Simulation summary

Within r2SCAN, Y2Cu4Ge3Si [P-4m2, tetragonal] is found to have a mean interband ε2 from 800 to 2500 nm of 28.
Y6GeSi2Se3 [C2/m, monoclinic] was studied in r2SCAN, where its states at the Fermi level per eV per atom of its element (Y 4d) equals 0.16, its states at the Fermi level per eV per atom of its element (Ge 4s) equals 0.00, its states at the Fermi level per eV per atom of its element (Ge 4p) equals 0.20, its states at the Fermi level per eV per atom of its element (Si 3p) equals 0.18 and its states at the Fermi level per eV per atom of its element (Se 4p) equals 0.043.
Rb2Li2USe4 [C2/m] was studied in r²SCAN+rVV10, where its electron mass (at 3° from a) equals 3.4 m_e, its electron mass (along b) equals 24 m_e and its electron mass (at 3° from the normal to the ab plane) equals 28 m_e.
N-type carriers in scheelite calcium wolframate was studied in r²SCAN with spin–orbit coupling, where its Seebeck coefficient at 600 K (doping 1e+18 per cm³) equals -777 μV/K, its Seebeck coefficient at 600 K (doping 1e+19 per cm³) equals -578 μV/K, its Seebeck coefficient at 600 K (doping 1e+20 per cm³) equals -381 μV/K and its Seebeck coefficient at 600 K (doping 1e+21 per cm³) equals -194 μV/K.
strontium dithionate (SrS2O6) [R3, rhombohedral] was studied in r²SCAN+rVV10 and r²SCAN, where its strongest infrared line equals 1229 cm-1, its strongest infrared line's intensity equals 2439 km/mol, its total infrared intensity equals 3780 km/mol and its highest polar longitudinal frequency equals 1300 cm-1.
Within r2SCAN, BaAg2In3 [C2/m, monoclinic] is found to have a states at the Fermi level of 0.37 per eV per atom.
LaAsS [I4/mmm] was studied in r2SCAN, where its quadrupole coupling size (As) equals 275 MHz, its highest NQR line (As) equals 138 MHz, its field gradient Vzz (S) equals -1.67 ×10²¹ V/m², its field gradient's asymmetry (S) equals 0.00, its quadrupole coupling size (S) equals 2.81 MHz and its highest NQR line (S) equals 1.40 MHz.
TiV2Ru3 [P4/mmm, tetragonal] was studied in r2SCAN, where its electrons per atom (filled shells, Ti 3d) equals 2.8, its band centre from the Fermi level (filled shells, Ti 3d) equals -3.01 eV, its electrons per atom (filled shells, V 3d) equals 3.8, its band centre from the Fermi level (filled shells, V 3d) equals -2.75 eV, its electrons per atom (filled shells, Ru 4d) equals 7.3 and its band centre from the Fermi level (filled shells, Ru 4d) equals -3.49 eV.
Within r²SCAN+rVV10, LiAc2USe6 [R3, rhombohedral] is found to have an electron mass (in the ab plane) of 4.1 m_e.
Na3Sr2TaO6 [C2/m, monoclinic] was studied in r²SCAN with spin–orbit coupling, where its valence spin splitting equals 0.00 meV, its valence spin splitting coefficient α equals 0.00 eV Å, its conduction spin splitting equals 0.00 meV and its conduction spin splitting coefficient α equals 0.00 eV Å.
MgZnLa2In2 [Cmme, orthorhombic] was studied in r2SCAN, where its density of states within about 0.4 eV of the Fermi level equals 0.858 states/eV per atom and its energy relative to the Immm order equals 12.60 meV/atom.
Al(100) (Fm-3m)/RuO2(110) (P42/mnm) was studied in r²SCAN+rVV10, where its work of separation equals 3.33 J/m², its shortest distance across equals 1.76 Å and its contact potential equals -1.14 eV.
LiZn3 [P63/mmc] was studied in r2SCAN, where its resistivity from phonons at 300 K (in the basal plane) equals 6.734 μΩ cm, its resistivity from phonons at 300 K (along c) equals 6.798 μΩ cm, its electron-phonon coupling constant λ equals 0.367 and its electrons' mean free path at 300 K equals 15.78 nm.
Within r²SCAN+rVV10, Cd(BrO3)2·2H2O [P212121, orthorhombic] is found to have a mean Bader basin volume (Cd) of 13.8 Å³, a mean Bader basin volume (H) of 1.9 Å³, a mean Bader basin volume (Br) of 13.3 Å³ and a mean Bader basin volume (O) of 15.3 Å³.
The (10-10) surface of Nb4W3Mo2 [P-3m1] (11.7 Å film) was studied in PBEsol, where its surface energy equals 3.33 J/m².
RhPdPtSb [P4/nmm, tetragonal] was studied in r2SCAN, where its colour CIELAB (L*) equals 79, its colour CIELAB (a*) equals 0.00, its colour CIELAB (b*) equals 4 and its colour CIELAB (C*) equals 4.